First-principles data

At the PBE level, Os4HgPb (P-6m2, #187) (remark: another spin order may be lower) shows a net moment per formula unit of 1.61 μB.
At the r²SCAN level, La4HfN5 (I4) shows a net moment per formula unit of 0.00 μB.
At the r²SCAN level, SrF3 (P21/m, #11) shows a net moment per formula unit of 0.00 μB.
At the PBE level, La2HfN3F (P4/nmm, #129) shows a net moment per formula unit of 0.00 μB.